Calculated properties

We ran r2SCAN+U on F4FeZn (#65) and found that its largest spin moment within a sphere is 3.47 μB. When GeLi4O6Rh (#5) is calculated with r²SCAN, the largest spin moment within a sphere is 0.52 μB. We ran r²SCAN on SnVZr (#139) and found that its largest spin moment within a sphere is 1.88 μB, its mean spin splitting in the top 1 eV of filled states is 0.196 eV, its mean spin splitting in the bottom 1 eV of empty states is 0.24 eV, its largest spin polarisation of a current is 49 % and its best other order less best altermagnet is 2.5 meV per magnetic atom. We ran r²SCAN on LiTlIrF6 (C2/c) and found that its largest spin moment within a sphere is 0.50 μB. We ran r²SCAN on CNTS (Cu2NiSnS4) (#1) and found that its largest spin moment within a sphere is 1.22 μB. We ran r2SCAN+U on MnSiF6 (R-3) and found that its largest spin moment within a sphere is 4.30 μB. We ran r²SCAN on Fe4Sc2Si4Zr (#71) and found that its largest spin moment within a sphere is 2.34 μB and its best other order less best altermagnet is -95 meV per magnetic atom. When Ag2Eu3In9 (#71) is calculated with r²SCAN, the largest spin moment within a sphere is 6.94 μB. When Ca2CrNb2O8 (#2) is calculated with r2SCAN+U, the largest spin moment within a sphere is 3.03 μB. When As2CuMn2O8 (#2) is calculated with r2SCAN+U, the largest spin moment within a sphere is 4.15 μB. We ran r2SCAN+rVV10 on C4H2N2NiO5S (P21) and found that its largest spin moment within a sphere is 1.65 μB, its mean spin splitting in the top 1 eV of filled states is 0.016 eV, its mean spin splitting in the bottom 1 eV of empty states is 0.006 eV and its best other order less best altermagnet is 0.1 meV per magnetic atom. We ran r2SCAN+U on CuSbF7 (Imma) and found that its largest spin moment within a sphere is 0.80 μB, its mean spin splitting in the top 1 eV of filled states is 0.016 eV, its mean spin splitting in the bottom 1 eV of empty states is 0.025 eV and its best other order less best altermagnet is 0.0 meV per magnetic atom.